{"formula": "TiSnPb₂O₆", "sg": "P4/mmm", "xc": "PBE", "volume of the conventional unit cell [Å³]": 133.9, "number of atoms in the cell": 10}
{"formula": "MoW₃S₄Te₄", "sg": "Pm", "xc": "rev-vdW-DF2", "volume of the conventional unit cell [Å³]": 260.7, "number of formula units Z": 1, "volume per atom [Å³]": 21.72}
{"formula": "YAsO₃", "sg": "R3m", "xc": "LDA", "conventional cell volume (hexagonal axes) [Å³]": 247.9, "number of atoms in the cell": 15}
{"formula": "Zn₄Te₃S", "sg": "P-43m", "xc": "PBEsol", "cell volume V [Å³]": 203.5, "number of formula units Z": 1}